Computed values

DFT (r2SCAN) run on TaVMo(121) (Imma) finished: surface energy γ = 3.17 J/m^2
r2SCAN+rVV10 run on KSr7Bi3Te3(01-12) (R3) (remark: perhaps lowered by a distortion) finished: surface energy γ = 0.61 J/m^2
DFT (r2SCAN) run on TiCrSn4(0001) (P6_222) finished: surface energy γ = 0.79 J/m^2
r2SCAN+rVV10 run on Mg2SCl2 (P-3m1), (0001) surface finished: surface energy γ = 0.10 J/m^2
DFT (r2SCAN) run on Mg4GaSn(101) (P4/mmm), 3.8 Å film finished: surface energy γ = 0.62 J/m^2
r2SCAN+rVV10 run on chalcopyrite BeGeAs2(101) finished: surface energy γ = 1.12 J/m^2
DFT (r2SCAN) run on Fe4Co3Ni (Im-3m), (321) surface finished: surface energy γ = 2.65 J/m^2
r2SCAN+SOC run on VMoSi(10-10) (P-62m), 23.0 Å film (remark: doubtful: it includes the strain energy of another functional's geometry) finished: surface energy γ = 2.61 J/m^2
DFT (r2SCAN) run on ScGe (Cmcm), (001) surface, ending in ScGe over ScGe finished: surface energy γ = 1.26 J/m^2
optB86b-vdW run on HfRhAs (Pnma), (001) surface, 11.3 Å film (remark: doubtful: it includes the strain energy of another functional's geometry) finished: surface energy γ = 2.30 J/m^2
DFT-PBEsol run on orthorhombic strontium plumbate(100) finished: surface energy γ = 0.94 J/m^2
DFT (r2SCAN) run on SrMg4Ag(211) (Pmma) finished: surface energy γ = 0.71 J/m^2
r2SCAN+rVV10 run on Ba4WN4Cl2(100) (P2_1/m), terminated by Ba over N finished: surface energy γ = 0.56 J/m^2
MACE-MPA-0 (machine-learned potential) run on Hf4MnRh3(110) (P4/mmm), 4.5 Å film finished: surface energy γ = 1.58 J/m^2
DFT-PBEsol run on TaCrN(10-10) (P31m), 17.5 Å film (remark: doubtful: a missing or small moment may come from starting with too little spin, or none) finished: surface energy γ = 2.81 J/m^2
DFT (r2SCAN) run on LuWC2 (Fd-3m), (100) surface finished: surface energy γ = 1.17 J/m^2
r2SCAN+rVV10 run on In2SiTe(101) (I-42d) finished: surface energy γ = 0.71 J/m^2
DFT (r2SCAN) run on Na3AlH6 (P21/c), (10-1) surface, ending in H over H finished: surface energy γ = 0.52 J/m^2
WC run on Ag2HgSiS3Se(010) (Cm), 7.9 Å film (remark: doubtful: it includes the strain energy of another functional's geometry) finished: surface energy γ = 0.40 J/m^2
DFT (r2SCAN) run on V4C3 (R-3m), (10-17) surface finished: surface energy γ = 1.93 J/m^2
DFT (r2SCAN) run on V3N2(120) (Pmn2_1) finished: surface energy γ = 2.46 J/m^2
DFT (r2SCAN) run on Ta5W4(109) (I4/mmm) finished: surface energy γ = 3.00 J/m^2
hybrid DFT (HSE06) run on La2Ni2Ga (Cmmm), (110) surface, 11.3 Å film (remark: doubtful: it includes the strain energy of another functional's geometry) finished: surface energy γ = 1.09 J/m^2
DFT (r2SCAN) run on MgHgAl(01-11) (P-3m1) (remark: perhaps lowered by a distortion) finished: surface energy γ = 0.42 J/m^2
DFT (r2SCAN) run on Rh3Cu(10-11) (R-3m) finished: surface energy γ = 2.33 J/m^2
DFT (r2SCAN) run on TiW2(110) (I4/mmm), 11.1 Å film finished: surface energy γ = 2.80 J/m^2
r2SCAN+rVV10 run on LiInSe2 (P-4m2), (001) surface finished: surface energy γ = 0.49 J/m^2
r2SCAN+rVV10 run on P4O7Se(110) (P2_1/c) finished: surface energy γ = 0.14 J/m^2
r2SCAN+rVV10 run on HfGe4S6(13-41) (R3c) (remark: perhaps lowered by a distortion) finished: surface energy γ = 0.23 J/m^2
DFT-PBEsol run on LuSn2(001) (Cmcm), 6.4 Å film finished: surface energy γ = 1.10 J/m^2
DFT (r2SCAN) run on MnNi4(121) (I4/m) finished: surface energy γ = 2.01 J/m^2
DFT (r2SCAN) run on Y6SbO12(21-34) (R-3), terminated by YO3 over Y4SbO6 finished: surface energy γ = 1.23 J/m^2